Calculated properties

Q: What does r²SCAN give for Al7Ga [#123]?
A: The conventional cell volume is 128.2 Å³, the number of formula units Z is 1 and the volume per atom is 16.03 Å³.